Computed values

According to TM, Hf2CoN [Cmcm] (-2.4% uniaxial strain along [010]) has a V/N of 13 Å^3/atom.

According to r2SCAN shifted to the HSE06 gap, MoCaON2 [P1] has a calculated absorption onset energy minus bandgap of 0.01 eV, a direct absorption onset at α = 10 μm⁻¹ of 2.65 eV, an optical absorption coefficient for vertical transitions at a wavelength of 589 nm of 5.7 per μm and an ideal solar cell efficiency for a 0.5 μm thick absorber with direct absorption only of 27.5 %.

According to DFT (r2SCAN), AgCu5Pt2La4 [Fmm2] has a calculated bandgap of 0.0 eV.

According to r2SCAN, Reuss's bound at 300 K, AgPd [P63/mmc] has a r2SCAN Reuss-averaged bulk modulus at 300 K of 131.3 GPa.

At the r2SCAN+rVV10 level, amorphous Si0.65Al0.23Ba0.12O1.31N0.31 (remark: a learned potential made the glass; this method failed its lab check; its conductivities tend to be low) shows an Allen-Feldman thermal conductivity at 300 K of 0.886 W/mK and an α(300 K) of 0.471 mm²/s.

At the DFT (r2SCAN) level, amorphous Zr63N37 (at.%) (remark: a learned potential made the glass; some cells are partly ordered; not converged) shows an absolute Seebeck coefficient at 300 K of 0.3 μV K⁻¹.

According to optB88-vdW, L12 Pt3Zr [Pm-3m] has a N(E) within ~0.2 eV of EF of 0.194 states/eV per atom and a mean magnitude of the group velocity on the Fermi surface of 3.467 10⁵ m/s.

According to DFT (r2SCAN), Ga8Cu7AgO16 [P1] has a ΔEf of -1.3 eV/atom.

At the DFT (r2SCAN) level, an excess electron self-trapped as a small polaron in wolframite-type TaScO4 [P2/c] shows a polaron self-trapping energy of 0.41 eV, a trap level below the conduction band edge of 1.19 eV, a distortion energy E_dist of 0.78 eV and a hopping energy barrier E_hop of 0.12 eV.

According to r2SCAN+rVV10, NpCs5Se6 [C2/m] has a DOS at EF of 0.79 per eV per atom.

At the DFT (PBEsol) level, Be2BaPAs [I4mm] shows a softest optical mode frequency at q = 0 (negative if unstable) of 87.48 cm⁻¹.

According to DFT (r2SCAN), In3CuP2Te2 [P-4m2] has a V/N of 28 Å^3/atom.

At the DFT (r2SCAN) level, double perovskite SmSr2SbO6 shows a Froehlich coupling parameter of the electron polaron of 2.17, an electron polaron stabilization energy of 132 meV, an electron polaron mass of 0.70 m0 and an average LO phonon energy of 59 meV.

According to DFT (r2SCAN), InPd2Sc6 [Immm] has an average Bader volume per Sc atom of 15.6 Å3, an average Bader volume per Pd atom of 30.9 Å3 and an average Bader volume per In atom of 40.9 Å3.

According to DFT (r2SCAN), RuSbO4 [I41md] has a root mean square atomic displacement (Ru, ∥ c, 298 K) of 0.045 Å, an rms thermal displacement of Ru atoms normal to the c axis at 298 K of 0.051 Å, a root mean square atomic displacement (Sb, ∥ c, 298 K) of 0.046 Å, an rms thermal displacement of Sb atoms normal to the c axis at 298 K of 0.053 Å, a root mean square atomic displacement (O, ∥ c, 298 K) of 0.061 Å and an rms thermal displacement of O atoms normal to the c axis at 298 K of 0.077 Å.

At the r2SCAN+rVV10 level, MnLa3Se6 [Cmc21] shows a selenium 4p band centre (filled states only, Fermi level at zero) of -1.95 eV.

According to r2SCAN+rVV10, ZnInAlSe4 [I-4] has a heat capacity per unit mass at constant volume and 298 K of 0.311 J/g·K.

At the OFR2 level, RbSbTe2 [R3m] shows a hole conductivity effective mass (directional harmonic mean) of 1.017 m0.

According to r2SCAN+rVV10, the P6/mmm tantalum diboride (10-11)/Cmce LaOS(201) interface (remark: this method failed a lab check: work of separation) has a work of separation per unit area of 1.71 J/m^2.

According to r2SCAN+rVV10, ZnIn2S4 [P2/m] has a ΔE_hull of 14 meV per atom, a cohesion energy of 3.58 eV/atom and a ρ of 4.39 g/cm3. As measured, ZnIn2S4 (layered hexagonal) has a density of 4.38 g/cm³.

According to DFT (PBEsol), PbPdF6 [R-3m] has an ε∞ (isotropic average) of 3.914 and a direction-averaged n(0) of 1.978.

At the DFT (PBEsol) level, Ru2ScGeP [I4mm] (on the lattice of LaRu2GeP) shows a softest optical mode frequency at q = 0 (negative if unstable) of 74.36 cm⁻¹.

According to DFT (r2SCAN), Al39Ti19Zr2 [Pmm2] has a compression modulus of 117 GPa.

At the r2SCAN+rVV10 level, La2FeC [Immm] shows a single-crystal elastic constant C44 of 8.5 GPa, a single-crystal elastic constant C55 of 8.9 GPa and a single-crystal elastic constant C66 of 19.7 GPa.